Ni2ZrAl (space group Fm-3m)
functional: r²SCAN with the coupling to phonons
Sommerfeld coefficient γ in r2SCAN: 14.64 mJ/(mol K²)
measured: Sommerfeld coefficient 13.668 mJ/(mol K²) (Heusler)

Mg2Ni12Si7 (space group No. 174)
functional: r2SCAN meta-GGA
energy above hull: 37 meV/atom
cohesive energy: 4.86 eV/atom
states at Fermi level: 0.46 per eV per atom
unenhanced Sommerfeld coefficient: 22.9 mJ/(mol K²)
density: 6.22 g/cm³